Crystal  Symmetry  System  Theory  Result
TlFeF<sub>4</sub>  P2<sub>1</sub>/m, monoclinic  -  r2SCAN+U  theoretical energy band gap 2.94 eV
In<sub>2</sub>Te<sub>2</sub>S  Imm2, orthorhombic  T/K = 300  r2SCAN+rVV10  median phonon group velocity (heat-carrying modes, minimum-κ direction) 0.93 km s⁻¹; median lifetime of the phonons responsible for heat conduction along the hardest heat-flow direction 23 ps